Computed values

NbCo2Ni2Ag [Imm2, orthorhombic] was studied in HSE06 (remark: another spin order may be lower), where its total magnetic moment equals 4.09 μB per formula unit.